Computed values

| formula | symmetry | case | method | remark | VBM depth below vacuum [eV] | measured |
|---|---|---|---|---|---|---|
| Zn$_2$GaNO$_2$ | Cmc2$_1$ | (100)-oriented surface, t$_{film}$ = 9.6 Å | LDA | - | 5.91 | - |
| CaHoGaO$_4$ | Pnma | (121)-oriented surface | r2SCAN | 4f levels left out | 5.89 | - |
| Cr$_2$P$_5$O$_{16}$ | P2/c | (100)-oriented surface, terminated by a half layer of O over a half layer of O and O, from the bulk band edges | HSE06 | - | 9.17 | - |
| CaCuF$_4$ | I4/mcm | (101)-oriented surface, terminated by F over Ca, from the bulk band edges | HSE06 | - | 8.10 | - |
| SiTe | Cmc2$_1$ | sheet, 3-layer slab | SCAN+rVV10 | - | 4.66 | - |
| Sc$_2$GeO$_5$ | C2/c | (110)-oriented surface, terminated by O over Ge, from the bulk band edges | HSE06 | - | 8.69 | - |
| Sr$_{14}$Sn$_3$As$_{12}$ | R3 | (10$\bar{1}$1)-oriented surface, terminated by Sr over As, from the bulk band edges | HSE06 | - | 3.97 | - |
| Na$_2$Al$_2$Si$_3$O$_{10}$·2H$_2$O | Fdd2 | (010)-oriented surface, terminated by H over AlO, from the bulk band edges | r2SCAN | - | 7.70 | - |
| CdI2-type HfSe$_2$ | - | sheet, layer number N = 1 | r2SCAN+D3(BJ) | - | 5.90 | - |
| Ba$_2$MgP$_2$ | Cmc2$_1$ | (100)-oriented surface, t$_{film}$ = 8.9 Å | HSE06 | - | 3.49 | - |
| Na$_2$CdSnS$_4$ | I$\bar{4}$ | (100)-oriented surface, t$_{film}$ = 9.7 Å | HSE06 | - | 6.36 | - |
| SrP$_2$ | P2$_1$/c | (001)-oriented surface, terminated by a half layer of Sr over P, from the bulk band edges | HSE06 | - | 3.92 | - |
| SrRuO$_4$ | I4$_1$/a | (001)-oriented surface, terminated by 2 O over SrRu, from the bulk band edges | r2SCAN | - | 5.42 | - |
| LuYO$_3$ | C2 | (11$\bar{1}$)-oriented surface, terminated by Lu$_2$YO$_3$ over LuO$_3$, from the bulk band edges | r2SCAN | - | 5.12 | - |
| Bi$_2$O$_2$Se | I4/mmm | (001)-oriented surface | r2SCAN | - | 5.71 | Bi2O2Se (I4/mmm): surface ionisation energy 5.1 eV (n-type, valence band level) |
| GeSiO$_4$ | P3$_1$21 | (0001)-oriented surface, terminated by O over Ge, from the bulk band edges | HSE06 | - | 11.32 | - |
| Tl$_2$HgBr$_4$ | C2/m | (110)-oriented surface, t$_{film}$ = 8.4 Å | HSE06 | - | 6.89 | - |
| Ba3Bi2Se6 | C2/m | (001) surface, ending in Se over Ba, from the bulk band edges | HSE06 | - | 5.23 | - |
| CaNbF$_6$ | C2/m | (11$\bar{1}$)-oriented surface, terminated by F over CaNbF$_4$, from the bulk band edges | HSE06 | - | 5.69 | - |
| Bi$_2$(SeO$_3$)$_2$(SeO$_4$) | C2/c | (310)-oriented surface, terminated by Bi over BiO$_3$, from the bulk band edges | HSE06 | - | 7.36 | - |
| SrBiMnFeO6 | R3 | (11-20) surface, ending in 2 O over O, from the bulk band edges | r2SCAN+U | - | 6.41 | - |
| Sr$_2$Cu(AsO$_4$)$_2$ | C2/m | (001)-oriented surface, terminated by O over O and Sr, from the bulk band edges | r2SCAN | - | 6.36 | - |
| YAgS$_2$ | C2/m | (100)-oriented surface, t$_{film}$ = 13.0 Å | HSE06 | - | 5.47 | - |
| SrCaN$_2$ | C2/m | (001)-oriented surface, terminated by Ca over N, from the bulk band edges | r2SCAN | - | 2.07 | - |